Computed values

Formula	Symmetry	System	Theory	Remark	Result	experimental value
Cr2Rh5Ge	Pbam	-	r²SCAN	-	bulk resistivity times mean free path along the axis where the product is largest 24.0 ×10⁻¹⁶ Ω m²; transport spin polarization P$_t$ 4 %	-
alpha-CaF$_2$	-	vanadium substituting for Ca	r2SCAN with HSE06 band edges	-	number of unpaired electrons per defect of charge +3 0.00; number of unpaired electrons per defect of charge +2 1; number of unpaired electrons per defect of charge +1 2; number of unpaired electrons per defect of charge 0 3; number of unpaired electrons per defect of charge -1 4	-
YRu2RhB	P4/mmm	-	r²SCAN	-	average QTAIM charge of Y 1.70 e; average QTAIM charge of Ru -0.42 e; average QTAIM charge of Rh -0.60 e; average QTAIM charge of B -0.26 e	-
Th3P4-type N$_4$Zr$_3$	-	for T = 600 K	r²SCAN	-	cutoff frequency for 90% of the phonon heat transport 366 cm^-1	-
2H epsilon-GaSe	-	-	HSE	-	calculated smallest direct gap 1.64 eV	smallest direct gap 2.03 eV (ε, single crystal, 300 K, from excitonic lineshape fit to absorption edge, E perpendicular to c, optical absorption)
Yb–4H-SiC (0001) interface	-	-	r2SCAN with HSE06 band edges	this method failed its lab check	Φ$_{Bn}$ 1.14 eV; Φ$_{Bp}$ 1.99 eV	-
Na$_2$O$_{12}$Se$_4$Zn$_3$	C2/c	-	RPBE	-	ΔH$_f$ -1.08 eV atom⁻¹	-
Li3AgI4	Pc	-	PBEsol+D3(BJ)	-	m$_h$* (harmonic average over directions) 0.942 mₑ	-
BaGa$_4$Pt$_2$	Immm	-	r²SCAN	-	calculated fundamental gap including spin–orbit effects 0.00 eV	-
tetragonal double perovskite CdO$_6$Sr$_2$W	I4/m	-	HSE	-	calculated electronic band gap 4.64 eV	-
4H-CSi	-	pair made of Al substituting for Si and Ge substituting for Si	HSE	-	μ$_{spin}$(q = 0) 1 Bohr magnetons; μ$_{spin}$(q = -1) 0 Bohr magnetons	-
Co$_2$Si$_2$Tb	I4/mmm	-	r²SCAN	-	bulk resistivity times mean free path along the axis where the product is largest 18.3 ×10⁻¹⁶ Ω m²	-